| formula | system | method | refractive index n of the film at 365 nm | imaginary part of the film's refractive index at 365 nm |
|---|---|---|---|---|
| galena (PbS) | gap: G0W0, wavelength: 365, period: 100, width: 30, height: 150 | r2SCAN with the gap of G0W0@r2SCAN, with independent particles | 4.85 | 2.84 |